Simulation summary

Crystal	Symmetry	System	Method	Remark	S at carrier concentration 1e+18 cm⁻³ and T = 900 K [uV/K]	S at carrier concentration 1e+19 cm⁻³ and T = 900 K [uV/K]	S at carrier concentration 1e+20 cm⁻³ and T = 900 K [uV/K]	S at carrier concentration 1e+21 cm⁻³ and T = 900 K [uV/K]
Cu(C4H4N2)(SCN)	P21, no. 4	n-type carriers	HSE06 + SOC	The electrons are so heavy that they may hop rather than move in bands, which the calculation assumes	-812	-614	-415	-213